DFT results

* CaCu5-type lanthanum pentanickel (P6/mmm, hexagonal): r2SCAN+rVV10 conventional cell volume (Z = 1) 82.86 Å³
* In4MgN8Si2Zn (Amm2, orthorhombic): DFT-PBEsol conventional cell volume (32 atoms) 409.7 Å³
* In2N5Sc3 (I4/mmm, tetragonal): vdW-DF2 conventional cell volume 260.4 Å³, number of formula units Z 2
* V2O5 (Cm): DFT-PBE conventional cell volume (Z = 6) 530.0 Å³
* C2HfMo (R3m, rhombohedral): DFT (r2SCAN) conventional cell volume (hexagonal axes) 136.9 Å³, number of formula units Z 3, volume per atom 11.41 Å³
* In2La3Zn (P4/mmm, tetragonal): SCAN+rVV10 conventional cell volume 173.5 Å³, number of atoms in the cell 6
* Sb2TaTi5 (P-4m2, tetragonal): DFT-PBEsol conventional cell volume (Z = 1) 137.9 Å³
* N4OTi4 (I4/m, tetragonal): DFT (r2SCAN) conventional cell volume (Z = 2) 180.7 Å³
* Ca4LaSe6Y (C2/m, monoclinic): hybrid DFT (HSE06) conventional cell volume (24 atoms) 622.6 Å³
* Pd2S (Pmma): r2SCAN+rVV10 conventional cell volume 195.4 Å³, number of atoms in the cell 12
* AuBaGe (P2_13, cubic): DFT (r2SCAN) conventional cell volume (12 atoms) 334.3 Å³, volume per atom 27.86 Å³
* ReSTe (P-6m2, hexagonal): rev-vdW-DF2 conventional cell volume 126.5 Å³, number of formula units Z 2, volume per atom 21.08 Å³
* O4TiV (Cm, monoclinic): DFT-PBE conventional cell volume 284.8 Å³, number of atoms in the cell 24
* cristobalite-type boron orthophosphate: hybrid DFT (HSE06) conventional cell volume (12 atoms) 128.5 Å³
* perovskite potassium trifluorocobaltate(II): HSEsol conventional cell volume (5 atoms) 65.25 Å³
* titanium orthosilicate (TiSiO4) (C2, monoclinic): MACE-MPA-0+D3(BJ) (machine-learned potential) conventional cell volume (Z = 4) 441.0 Å³, volume per atom 18.37 Å³
* Al2FeRu (P4/mmm, tetragonal): DFT (r2SCAN) conventional cell volume (4 atoms) 51.52 Å³, volume per atom 12.88 Å³
* HfO6Pb2Zr (P4/mmm, tetragonal): SevenNet-0 (machine-learned potential) conventional cell volume 146.3 Å³, number of formula units Z 1
* O5SnW (I4mm, tetragonal): DFT (r2SCAN) conventional cell volume (Z = 2) 260.8 Å³, volume per atom 18.63 Å³
* Al3Au2Hf2IrZr (Amm2, orthorhombic): DFT-PBEsol conventional cell volume (Z = 2) 317.3 Å³
* HfSi4V (Amm2, orthorhombic): DFT-PBEsol conventional cell volume 173.6 Å³, number of atoms in the cell 12
* Ag2Ge2Pr (I4/mmm, tetragonal): DFT (r2SCAN) conventional cell volume 205.1 Å³, number of atoms in the cell 10
* BiScTe3 (R3m): r2SCAN+rVV10 conventional cell volume (hexagonal axes) 486.0 Å³, number of formula units Z 3
* BaCu2As2 (C2/m): PET-OMat-S (machine-learned potential) conventional cell volume (10 atoms) 210.1 Å³, volume per atom 21.01 Å³
* CuKS3Zr (Cmcm, orthorhombic): hybrid DFT (HSE06) conventional cell volume 522.7 Å³, number of formula units Z 4
* HfNbC (Pmn21): DFT (r2SCAN) conventional cell volume (6 atoms) 90.96 Å³, volume per atom 15.16 Å³
* BiO6PoSr2 (P2_1/c, monoclinic): DFT (r2SCAN) conventional cell volume 314.0 Å³, number of formula units Z 2, volume per atom 15.70 Å³
* Ba3Zn4Ge2 (C2/m): DFT (r2SCAN) conventional cell volume 501.4 Å³, number of atoms in the cell 18
* Cl2FLa (R3m, rhombohedral): HSE06+D3(BJ) conventional cell volume (hexagonal axes, Z = 3) 275.7 Å³, volume per atom 22.97 Å³
* BiCuIn (P6_3mc, hexagonal): PET-OMAD-S (machine-learned potential) conventional cell volume 139.3 Å³, number of formula units Z 2
* NbTe2 (P63mc): r2SCAN+D4 conventional cell volume 336.1 Å³, number of formula units Z 4, volume per atom 28.01 Å³
* AlIn3P4 (I-42m, tetragonal): DFT-PBEsol conventional cell volume (16 atoms) 384.0 Å³